Calculated properties

orthorhombic NaLaAu₂As₂ (space group Pnnm, orthorhombic), (1 1 0) face by r2SCAN+rVV10 => surface energy 0.91 J/m²
cubic Ta₄C₃N (space group Pm3̄m, cubic), (1 0 0) face by r²SCAN => surface energy 1.57 J/m²